First-principles data

Compound & Symmetry & Theory & Result & expt. \\
\hline
Ti$_{5}$Ge$_{2}$Bi & No. 140 & DFT-r2SCAN & real permittivity ε′ at 633 nm 4.7; ε″(633 nm) 18 & - \\
MnSe2 & R-3m & r2SCAN+rVV10 & μ$_{0M}$ 0.54 T; spin polarization P at the Fermi energy 92 % & MnSe2 (P-3m1): saturation moment per atom 1.3 μB (monolayer, film, approximate, MBE-grown on GaSe-seeded GaAs) \\